PBEsol gives Mo1 Ni14 V1 (space group Imm2) a conventional cell volume (32 atoms) of 343.5 Å³ and a volume per atom of 10.73 Å³.
GFN1-xTB (tight binding) gives As1 Ga5 P4 (space group I-4m2) a conventional cell volume of 455.5 Å³ and a number of formula units Z of 2.